Calculated properties

According to PET-OMAD-S (machine-learned potential), Au₄GaSc₂Zn [#166] has a cell volume (hexagonal axes) of 409.9 Å³, a number of formula units Z of 3 and a volume per atom of 17.08 Å³.
At the DFT (r2SCAN) level, BaLi₂SSiTe₃ [#8] shows a cell volume (16 atoms) of 473.7 Å³ and a volume per atom of 29.60 Å³.
According to r²SCAN+rVV10, GaH₂O₄Sc [#6] has a cell volume of 76.72 Å³ and a number of atoms in the cell of 8.
According to r²SCAN+rVV10, Cl₅FRb₆ [#12] has a cell volume (24 atoms) of 783.4 Å³ and a volume per atom of 32.64 Å³.
At the DFT (r2SCAN) level, Ge₂RuTb₂ [#12] shows a cell volume (Z = 4) of 414.4 Å³ and a volume per atom of 20.72 Å³.
At the r²SCAN+rVV10 level, Ru₂SSe₃ [#148] shows a cell volume (hexagonal axes) of 608.8 Å³, a number of formula units Z of 6 and a volume per atom of 16.91 Å³.
At the DFT-LDA level, C15 ZrCo2 [Fd-3m] shows a cell volume of 306.1 Å³ and a number of atoms in the cell of 24.
According to DFT (PBEsol), ordered Sr₀.₅Ca₀.₅SnTe₂ [#10] has a cell volume of 262.6 Å³, a number of atoms in the cell of 8 and a volume per atom of 32.82 Å³.
According to SevenNet-l3i5 (machine-learned potential), L21 AlMn₂V has a cell volume of 196.5 Å³ and a number of atoms in the cell of 16.
According to HISS, C₂CoSc [#38] has a cell volume (Z = 2) of 81.61 Å³ and a volume per atom of 10.20 Å³.
At the PET-OMat-S (machine-learned potential) level, KTiSSe [Pmm2] shows a cell volume of 124.5 Å³ and a number of atoms in the cell of 4.
According to DFT (r2SCAN), Cu₂SrY [#123] has a cell volume of 94.56 Å³ and a number of atoms in the cell of 4.